Simulation summary

PBE run on cubic perovskite BaMoO₃ in Pm3̄m, No. 221 finished: conventional cell volume = 67.55 Å³, number of formula units Z = 1
r²SCAN run on Mg₄NiAu₃ in P4/mmm, No. 123 finished: unit cell volume (Z = 1) = 132.5 Å³, volume per atom = 16.56 Å³
HSE06 run on V₃Cu in Cmmm, No. 65 finished: cell volume = 102.0 Å³, number of formula units Z = 2
r2SCAN+rVV10 run on Zr5TaSi4 in P4/m finished: cell volume V = 180.5 Å³, number of atoms in the cell = 10